Calculated properties

* orthorhombic ordered Mg₀.₅Hg₀.₅Te (space group Pmn2₁, orthorhombic): r2SCAN and r2SCAN+rVV10 (remark: signs depend on the cell's orientation) electrons' part of the Pockels coefficient (r13) 6.78 pm/V, electrons' part of the Pockels coefficient (r51) 7.42 pm/V, electrons' part of the Pockels coefficient (r23) -5.89 pm/V, electrons' part of the Pockels coefficient (r42) -5.85 pm/V, electrons' part of the Pockels coefficient (r33) 0.20 pm/V
* orthorhombic Co₄ThLa (space group Pmmm, orthorhombic): DFT (r2SCAN) elongation of the equilibrium shape 1.02, flatness of the equilibrium shape 1.079, mean surface energy of the equilibrium shape 1.33 J/m², formation energy of a 5 nm particle 0.175 eV per atom, sphericity of the equilibrium shape 0.93
* La5Zn3P3O5Br2 (space group P4/nmm): r2SCAN+rVV10 volume 19 Å³ per atom
* hexagonal Ni₃Ge (space group P6₃/mmc, hexagonal), uniaxial strain ε = -2.4% along [11̄00]: DFT (r2SCAN) (remark: without LO-TO splitting) highest zone-center phonon frequency 307 cm⁻¹
* triclinic MnTa₃P₆O₂₄ (space group P1, triclinic): r2SCAN+U shifted to the HSE06 gap refractive index at long wavelengths 1.71, electronic permittivity 2.93, refractive index at 589 nm 1.74, birefringence at long wavelengths 0.026, birefringence at 589 nm 0.030, Abbe number 34
* orthorhombic Ag₂SbTe₃ (space group Immm, orthorhombic): r2SCAN+rVV10 colour CIELAB (L*) 81, colour CIELAB (a*) -2, colour CIELAB (b*) -4, colour CIELAB (C*) 4
* hexagonal Cd₂Gd (space group P6/mmm, hexagonal): DFT (r2SCAN) states at the Fermi level 0.61 per eV per atom
* amorphous 53.8In₂O₃–46.2GeO₂ (mol%): r2SCAN+rVV10 (remark: a learned potential made the glass) electronic dielectric constant 4.09, static dielectric constant 15.0
* Zr3Ru3Ge2B (space group P-62m): DFT (r2SCAN) field gradient Vzz (B) -0.21 ×10²¹ V/m², field gradient's asymmetry (B) 0.00, quadrupole coupling size (B) 0.208 MHz, highest NQR line (B) 0.104 MHz
* cubic K₄GeSe₄ (space group P4̄3n, cubic), Se monovacancy, Wyckoff position 24i (0.1, 0.35, 0.61): r2SCAN+rVV10 with HSE06 band edges (remark: further charges may be stable) transition level above valence band (+2/+1) 0.53 eV, transition level below conduction band (+2/+1) 2.70 eV, transition level above valence band (+1/0) 1.12 eV, transition level below conduction band (+1/0) 2.11 eV
* Cr₃Si on GaP (001): r2SCAN with HSE06 band edges (remark: this method failed a lab check: a barrier's change between two contacts on one III–V crystal; this method failed a lab check: a barrier's change between two nitrides or other such compounds on Si or Ge) electron barrier 1.17 eV, hole barrier 1.06 eV
* cubic PdNb₃ (space group Pm3̄n, cubic): PET-OMat-S (machine-learned potential) shear modulus (Hill average) 56.05 GPa, Young's modulus (Hill average) 151.6 GPa, elastic constant C11 290.4 GPa, elastic constant C12 112.0 GPa, elastic constant C44 40.70 GPa, Poisson's ratio (Hill average) 0.353
* lacroixite (NaAlPO₄F), temperature: 600 K: DFT (r2SCAN) frequency below which heat is carried in 100 nm grains (50%) 158 cm-1, frequency below which heat is carried in 100 nm grains (90%) 496 cm-1
* monoclinic CrB₂F₈ (space group C2/m, monoclinic): r2SCAN+U+rVV10 shifted to the HSE06 gap refractive index at long wavelengths 1.39, electronic permittivity 1.93, refractive index at 589 nm 1.39, birefringence at long wavelengths 0.027, birefringence at 589 nm 0.028, Abbe number 120
* trigonal Ir₂Sr₃BaO₉ (space group P3̄m1, trigonal): MACE-MPA-0 (machine-learned potential) volume 16 Å³ per atom
* orthorhombic In₅Rh₂Ba (space group Immm, orthorhombic): DFT (r2SCAN) absorption of a small sphere in water (400 to 700 nm) 24 μm²/μm³, absorption of a small sphere in water (700 to 1350 nm) 5.7 μm²/μm³